P on the S site in ordered ZnSe0.125S0.875 (Pmn21, No. 31) was studied in r2SCAN+rVV10, against HSE06's band edges, where its dopant acceptor ionisation energy from the valence-band edge equals 0.49 eV and its deepest defect transition level, from the nearer of the VBM and CBM equals 0.49 eV.

PtAg2 (P-3m1) was studied in r²SCAN, where its bulk modulus B equals 154 GPa.

amorphous Al0.65Ca0.19Si0.16O0.774N0.474 was studied in r2SCAN+rVV10 (remark: a learned potential made the glass; this method failed its lab check; its conductivities tend to be low), where its Allen-Feldman thermal conductivity at 300 K equals 1.20 W/mK and its 300 K thermal diffusivity equals 0.534 mm²/s.

Ca3F2Sn (Pnma, No. 62) was studied in r²SCAN, where its modulus of rigidity (G) equals 28 GPa and its tensile modulus equals 70 GPa.

Mg4NiPt2 (R-3m, No. 166) was studied in r²SCAN, where its minimum Mg–Pt interatomic distance equals 2.62 Å and its minimum Mg–Ni interatomic distance equals 2.69 Å.

HfPt4Si2Y (Amm2, No. 38) was studied in r²SCAN, where its Y 4d partial density of states at the Fermi level per eV per Y atom equals 0.25, its Hf 5d partial density of states at the Fermi level per eV per Hf atom equals 0.38, its Pt 5d partial density of states at the Fermi level per eV per Pt atom equals 0.20 and its Si 3p partial density of states at the Fermi level per eV per Si atom equals 0.27.

Ga2MgRu4Sc (P4/mmm, No. 123) was studied in r²SCAN, where its Sc 3d partial density of states at the Fermi level per eV per Sc atom equals 0.39, its Ru 4d partial density of states at the Fermi level per eV per Ru atom equals 1.48, its Ga 4s partial density of states at the Fermi level per eV per Ga atom equals 0.11 and its Ga 4p partial density of states at the Fermi level per eV per Ga atom equals 0.30.

Within HSE06 + SOC, hole-type charge carriers in RhTeY (F-43m, No. 216) is found to have a maximum PF/τ at 300 K of 4.3 ×10¹⁰ W/(m K² s), a maximum PF/τ at 600 K of 16 ×10¹⁰ W/(m K² s) and a maximum PF/τ at 900 K of 34 ×10¹⁰ W/(m K² s).